DFT results

Q: What does DFT-r2SCAN give for HfZr2N3 (space group R-3m, no. 166)?
A: The formation energy ΔEcp relative to the most competing phases is 32 meV atom⁻¹.

Q: What does r2SCAN+rVV10 give for Ba2Au (space group P63mc, no. 186)?
A: The D_calc is 5.35 g/cm³, the formation energy ΔEcp relative to the most competing phases is 18 meV atom⁻¹ and the atomization energy per atom is 3.26 eV per atom.

Task: estimate the DFT-PBEsol result for MgZnTe2 (space group P3m1, no. 156).
Answer: D_calc 4.677 g/cm³, mean NN distance 2.672 angstrom, a-axis lattice constant 4.400 angstrom, length of lattice vector c 7.302 angstrom and mean distance between the magnesium site and the 4 closest atoms 2.757 angstrom

Q: What does DFT-PBEsol give for anti-CdI2-type Ti2O?
A: The V/N is 12 Å³/atom.

Q: What does DFT-r2SCAN give for Yb2TlPb2 (space group Cmmm, no. 65)?
A: The bulk modulus is 43 GPa.

Q: What does DFT-r2SCAN give for TiNbC (space group R3m, no. 160)?
A: The flat-surface absorptance averaged over the solar spectrum is 45 %, the −ε′/ε″ (450 nm) is 0.00, the R(450 nm) is 47 % and the reflectivity difference ΔR between polarisations at λ = 450 nm is 2 points.

Task: estimate the DFT-PBE result for BaZnAsH (space group P3m1).
Answer: formation enthalpy -0.7 eV per atom

Task: estimate the DFT-HSE06 result for LuTiO3I (space group C2/m).
Answer: theoretical minimum direct energy gap 2.89 eV